formula	space group	case	method	result
CdCu2GeSe3S	Cm, No. 8	point defect Fe_Cu, under the most favorable growth conditions for the defect	r2SCAN with HSE06 band edges	defect formation enthalpy with the Fermi energy at midgap 0.49 eV
FeI2F2	Cmmm, No. 65	-	r2SCAN+U+rVV10	calculated Eg^SOC 0.00 eV